Calculated properties

According to r²SCAN, Mn3FeCo4 (P4/mmm, No. 123) has an unscreened plasma frequency of 4.02 eV, a r.m.s. Fermi speed of 3.40 ×10⁵ m/s, a product of resistivity and mean free path of 12.4 ×10⁻¹⁶ Ω m², a minimum unscreened plasma frequency of 4.01 eV, a maximum plasma frequency of 4.05 eV and a resistivity scaling figure of merit ρλ for the best axis of 11.8 ×10⁻¹⁶ Ω m². At the r²SCAN+U level, Cu6NbO8 (F222, No. 22) shows an unscreened plasma frequency of 0.29 eV, a r.m.s. Fermi speed of 1.18 ×10⁵ m/s, a product of resistivity and mean free path of 714 ×10⁻¹⁶ Ω m², a minimum unscreened plasma frequency of 0.22 eV, a maximum plasma frequency of 0.36 eV and a resistivity scaling figure of merit ρλ for the best axis of 493 ×10⁻¹⁶ Ω m². At the r²SCAN level, CaMg3 (P63/mmc, No. 194) shows an unscreened plasma frequency of 4.95 eV, a r.m.s. Fermi speed of 6.92 ×10⁵ m/s, a product of resistivity and mean free path of 14.4 ×10⁻¹⁶ Ω m², a minimum unscreened plasma frequency of 4.41 eV, a maximum plasma frequency of 5.20 eV and a resistivity scaling figure of merit ρλ for the best axis of 13.4 ×10⁻¹⁶ Ω m². At the r²SCAN level, Rh6ZnP4 (P-6m2, No. 187) shows an unscreened plasma frequency of 2.91 eV, a r.m.s. Fermi speed of 3.35 ×10⁵ m/s, a product of resistivity and mean free path of 21.9 ×10⁻¹⁶ Ω m², a minimum unscreened plasma frequency of 2.60 eV, a maximum plasma frequency of 3.44 eV and a resistivity scaling figure of merit ρλ for the best axis of 16.3 ×10⁻¹⁶ Ω m². According to r²SCAN, Y3Cu3Ga8 (Immm, No. 71) has an unscreened plasma frequency of 2.96 eV, a r.m.s. Fermi speed of 4.40 ×10⁵ m/s, a product of resistivity and mean free path of 29.1 ×10⁻¹⁶ Ω m², a minimum unscreened plasma frequency of 2.75 eV, a maximum plasma frequency of 3.22 eV and a resistivity scaling figure of merit ρλ for the best axis of 26.4 ×10⁻¹⁶ Ω m². According to r²SCAN+rVV10, BaPt2Sb2 (C2/m, No. 12) has an unscreened plasma frequency of 3.78 eV, a r.m.s. Fermi speed of 5.27 ×10⁵ m/s, a product of resistivity and mean free path of 19.4 ×10⁻¹⁶ Ω m², a minimum unscreened plasma frequency of 3.05 eV, a maximum plasma frequency of 4.32 eV and a resistivity scaling figure of merit ρλ for the best axis of 16.6 ×10⁻¹⁶ Ω m². According to r²SCAN, Hf2TiRh3 (Immm) has an unscreened plasma frequency of 3.49 eV, a r.m.s. Fermi speed of 4.25 ×10⁵ m/s, a product of resistivity and mean free path of 18.5 ×10⁻¹⁶ Ω m², a minimum unscreened plasma frequency of 2.51 eV, a maximum plasma frequency of 3.98 eV and a resistivity scaling figure of merit ρλ for the best axis of 15.0 ×10⁻¹⁶ Ω m². According to r²SCAN, RbRhNp2S4 (Cmcm, No. 63) has an unscreened plasma frequency of 1.68 eV, a r.m.s. Fermi speed of 2.63 ×10⁵ m/s, a product of resistivity and mean free path of 51.7 ×10⁻¹⁶ Ω m², a minimum unscreened plasma frequency of 0.36 eV, a maximum plasma frequency of 2.65 eV and a resistivity scaling figure of merit ρλ for the best axis of 22.1 ×10⁻¹⁶ Ω m². At the r²SCAN+rVV10 level, V2Te3Se (Pm) shows an unscreened plasma frequency of 2.12 eV, a r.m.s. Fermi speed of 3.14 ×10⁵ m/s, a product of resistivity and mean free path of 39.8 ×10⁻¹⁶ Ω m², a minimum unscreened plasma frequency of 1.32 eV, a maximum plasma frequency of 2.74 eV and a resistivity scaling figure of merit ρλ for the best axis of 26.5 ×10⁻¹⁶ Ω m². According to r²SCAN, Y8Ge5P (I-4, No. 82) has an unscreened plasma frequency of 1.52 eV, a r.m.s. Fermi speed of 1.61 ×10⁵ m/s, a product of resistivity and mean free path of 37.7 ×10⁻¹⁶ Ω m², a minimum unscreened plasma frequency of 1.43 eV, a maximum plasma frequency of 1.56 eV and a resistivity scaling figure of merit ρλ for the best axis of 36.2 ×10⁻¹⁶ Ω m². According to r²SCAN, MnRh6Al5 (Cmmm, No. 65) has an unscreened plasma frequency of 3.96 eV, a r.m.s. Fermi speed of 7.19 ×10⁵ m/s, a product of resistivity and mean free path of 24.8 ×10⁻¹⁶ Ω m², a minimum unscreened plasma frequency of 3.64 eV, a maximum plasma frequency of 4.28 eV and a resistivity scaling figure of merit ρλ for the best axis of 21.3 ×10⁻¹⁶ Ω m². According to r²SCAN, PtZnIn4 (P4/mmm, No. 123) has an unscreened plasma frequency of 6.86 eV, a r.m.s. Fermi speed of 11.2 ×10⁵ m/s and a product of resistivity and mean free path of 12.3 ×10⁻¹⁶ Ω m². At the r²SCAN level, ZrPd2Al5 (I4/mmm, No. 139) shows an unscreened plasma frequency of 3.98 eV, a r.m.s. Fermi speed of 7.24 ×10⁵ m/s, a product of resistivity and mean free path of 23.2 ×10⁻¹⁶ Ω m², a minimum unscreened plasma frequency of 2.69 eV, a maximum plasma frequency of 4.49 eV and a resistivity scaling figure of merit ρλ for the best axis of 18.6 ×10⁻¹⁶ Ω m². According to r²SCAN, Pd2SnBi (Pbcm, No. 57) has an unscreened plasma frequency of 5.01 eV, a r.m.s. Fermi speed of 6.48 ×10⁵ m/s, a product of resistivity and mean free path of 14.2 ×10⁻¹⁶ Ω m², a minimum unscreened plasma frequency of 4.88 eV, a maximum plasma frequency of 5.11 eV and a resistivity scaling figure of merit ρλ for the best axis of 14.0 ×10⁻¹⁶ Ω m². At the r²SCAN+rVV10 level, Ba3Ge2Bi3 (C2/m, No. 12) shows an unscreened plasma frequency of 2.81 eV, a r.m.s. Fermi speed of 5.02 ×10⁵ m/s, a product of resistivity and mean free path of 34.0 ×10⁻¹⁶ Ω m², a minimum unscreened plasma frequency of 2.54 eV, a maximum plasma frequency of 3.10 eV and a resistivity scaling figure of merit ρλ for the best axis of 32.6 ×10⁻¹⁶ Ω m². At the r²SCAN level, Sc12Fe6Sn (Im-3) shows an unscreened plasma frequency of 1.67 eV, a r.m.s. Fermi speed of 1.60 ×10⁵ m/s, a product of resistivity and mean free path of 32.0 ×10⁻¹⁶ Ω m² and a charge-current spin polarization P_j of 44 %. At the r²SCAN level, YRhGa3 (Pm-3m, No. 221) shows an unscreened plasma frequency of 3.24 eV, a r.m.s. Fermi speed of 4.00 ×10⁵ m/s and a product of resistivity and mean free path of 21.0 ×10⁻¹⁶ Ω m². At the r²SCAN level, LaAgSn2 (Cmcm) shows an unscreened plasma frequency of 3.37 eV, a r.m.s. Fermi speed of 5.45 ×10⁵ m/s, a product of resistivity and mean free path of 25.1 ×10⁻¹⁶ Ω m², a minimum unscreened plasma frequency of 3.28 eV, a maximum plasma frequency of 3.45 eV and a resistivity scaling figure of merit ρλ for the best axis of 23.6 ×10⁻¹⁶ Ω m². According to r²SCAN, TmCoGe2 (Cmcm, No. 63) has an unscreened plasma frequency of 4.75 eV, a r.m.s. Fermi speed of 6.04 ×10⁵ m/s, a product of resistivity and mean free path of 13.5 ×10⁻¹⁶ Ω m², a minimum unscreened plasma frequency of 2.65 eV, a maximum plasma frequency of 5.90 eV and a resistivity scaling figure of merit ρλ for the best axis of 9.07 ×10⁻¹⁶ Ω m². At the r²SCAN level, Ti2CuN (Cmcm, No. 63) shows an unscreened plasma frequency of 3.25 eV, a r.m.s. Fermi speed of 3.36 ×10⁵ m/s, a product of resistivity and mean free path of 16.4 ×10⁻¹⁶ Ω m², a minimum unscreened plasma frequency of 2.57 eV, a maximum plasma frequency of 3.63 eV and a resistivity scaling figure of merit ρλ for the best axis of 13.3 ×10⁻¹⁶ Ω m². At the r²SCAN level, Rh2MnAl (P4/mmm) shows an unscreened plasma frequency of 4.14 eV, a r.m.s. Fermi speed of 4.62 ×10⁵ m/s, a product of resistivity and mean free path of 14.1 ×10⁻¹⁶ Ω m², a minimum unscreened plasma frequency of 3.79 eV, a maximum plasma frequency of 4.30 eV and a resistivity scaling figure of merit ρλ for the best axis of 13.2 ×10⁻¹⁶ Ω m². According to r²SCAN, Rh3Bi2S2 (R-3m) has an unscreened plasma frequency of 2.98 eV, a r.m.s. Fermi speed of 3.82 ×10⁵ m/s, a product of resistivity and mean free path of 25.0 ×10⁻¹⁶ Ω m², a minimum unscreened plasma frequency of 2.86 eV, a maximum plasma frequency of 3.21 eV and a resistivity scaling figure of merit ρλ for the best axis of 23.7 ×10⁻¹⁶ Ω m². At the r²SCAN level, La2Ir3Al (R-3m, No. 166) shows an unscreened plasma frequency of 3.63 eV, a r.m.s. Fermi speed of 5.34 ×10⁵ m/s, a product of resistivity and mean free path of 21.2 ×10⁻¹⁶ Ω m², a minimum unscreened plasma frequency of 3.62 eV, a maximum plasma frequency of 3.64 eV and a resistivity scaling figure of merit ρλ for the best axis of 21.0 ×10⁻¹⁶ Ω m². According to r²SCAN, ZrTi2Au6 (C2/m, No. 12) has an unscreened plasma frequency of 1.99 eV, a r.m.s. Fermi speed of 2.04 ×10⁵ m/s, a product of resistivity and mean free path of 28.3 ×10⁻¹⁶ Ω m², a minimum unscreened plasma frequency of 1.80 eV, a maximum plasma frequency of 2.09 eV and a resistivity scaling figure of merit ρλ for the best axis of 26.8 ×10⁻¹⁶ Ω m². At the r²SCAN level, CaAgIn (P-62m) shows an unscreened plasma frequency of 4.73 eV, a r.m.s. Fermi speed of 6.35 ×10⁵ m/s, a product of resistivity and mean free path of 15.4 ×10⁻¹⁶ Ω m², a minimum unscreened plasma frequency of 4.22 eV, a maximum plasma frequency of 5.60 eV and a resistivity scaling figure of merit ρλ for the best axis of 11.4 ×10⁻¹⁶ Ω m². According to r²SCAN, La5Au3 (P63/mcm, No. 193) has an unscreened plasma frequency of 2.27 eV, a r.m.s. Fermi speed of 2.50 ×10⁵ m/s, a product of resistivity and mean free path of 26.6 ×10⁻¹⁶ Ω m², a minimum unscreened plasma frequency of 1.97 eV, a maximum plasma frequency of 2.78 eV and a resistivity scaling figure of merit ρλ for the best axis of 20.1 ×10⁻¹⁶ Ω m². According to r²SCAN, Cu5Sn (C2/m) has an unscreened plasma frequency of 7.90 eV, a r.m.s. Fermi speed of 10.5 ×10⁵ m/s, a product of resistivity and mean free path of 8.48 ×10⁻¹⁶ Ω m², a minimum unscreened plasma frequency of 7.47 eV, a maximum plasma frequency of 8.22 eV and a resistivity scaling figure of merit ρλ for the best axis of 8.19 ×10⁻¹⁶ Ω m². According to r²SCAN+rVV10, InSnSe2 (R-3m, No. 166) has an unscreened plasma frequency of 4.97 eV, a r.m.s. Fermi speed of 7.18 ×10⁵ m/s, a product of resistivity and mean free path of 15.3 ×10⁻¹⁶ Ω m², a minimum unscreened plasma frequency of 4.91 eV, a maximum plasma frequency of 5.10 eV and a resistivity scaling figure of merit ρλ for the best axis of 14.8 ×10⁻¹⁶ Ω m². According to r²SCAN, Ba2Rh3O9 (I23, No. 197) has an unscreened plasma frequency of 1.06 eV, a r.m.s. Fermi speed of 1.25 ×10⁵ m/s, a product of resistivity and mean free path of 61.4 ×10⁻¹⁶ Ω m² and a charge-current spin polarization P_j of -100 %. According to r²SCAN, CoP (Pnma, No. 62) has an unscreened plasma frequency of 3.95 eV, a r.m.s. Fermi speed of 4.70 ×10⁵ m/s, a product of resistivity and mean free path of 15.8 ×10⁻¹⁶ Ω m², a minimum unscreened plasma frequency of 3.67 eV, a maximum plasma frequency of 4.26 eV and a resistivity scaling figure of merit ρλ for the best axis of 13.9 ×10⁻¹⁶ Ω m². According to r²SCAN, La2Ni3PdGa2 (P3m1, No. 156) has an unscreened plasma frequency of 4.47 eV, a r.m.s. Fermi speed of 4.68 ×10⁵ m/s, a product of resistivity and mean free path of 12.5 ×10⁻¹⁶ Ω m², a minimum unscreened plasma frequency of 3.29 eV, a maximum plasma frequency of 4.96 eV and a resistivity scaling figure of merit ρλ for the best axis of 10.4 ×10⁻¹⁶ Ω m². At the r²SCAN level, RhPtSn4 (P4/mmm, No. 123) shows an unscreened plasma frequency of 5.49 eV, a r.m.s. Fermi speed of 9.55 ×10⁵ m/s, a product of resistivity and mean free path of 16.6 ×10⁻¹⁶ Ω m², a minimum unscreened plasma frequency of 5.29 eV, a maximum plasma frequency of 5.60 eV and a resistivity scaling figure of merit ρλ for the best axis of 16.2 ×10⁻¹⁶ Ω m².